Simulation summary

At the PET-OMat-S (machine-learned potential) level, CsPbCl3 (space group Pnma, orthorhombic) shows a unit cell volume of 711.0 Å³ and a number of formula units Z of 4.